Q: What does GGA-PBEsol give for Pb3SiCl2 (space group C2/m) (remark: doubtful: it relaxed to a cell whose proportions differ from the given one's by over 8%)?
A: The unit cell volume is 344.2 Å³ and the number of atoms in the cell is 12.

Q: What does GGA-PBE give for Ba2CoNiO5 (space group P4/mmm)?
A: The unit cell volume is 122.9 Å³ and the number of formula units Z is 1.

Task: estimate the DFT-LDA result for Mo4S2Se3Te3 (space group P3m1).
Answer: cell volume V (12 atoms) 248.5 Å³

Q: What does N12 give for HfCuAg3Zn (space group R3m)?
A: The unit-cell volume (hexagonal axes) is 302.1 Å³ and the number of formula units Z is 3.

Task: estimate the GGA-PBEsol result for ZrMoC2 (space group P4/mmm).
Answer: cell volume 45.03 Å³ and number of atoms in the cell 4

Task: estimate the r2SCAN+rVV10 result for Sc2SnSiSe6 (space group P-1).
Answer: cell volume V 527.2 Å³, number of formula units Z 2 and volume per atom 26.36 Å³

Q: What does GGA-PBE give for Sc2Zr3Si3 (space group P63/mcm)?
A: The unit-cell volume is 306.2 Å³, the number of atoms in the cell is 16 and the volume per atom is 19.14 Å³.

Q: What does r2SCAN meta-GGA give for La6MnSn2S14 (space group P3)?
A: The volume of the unit cell (23 atoms) is 562.6 Å³.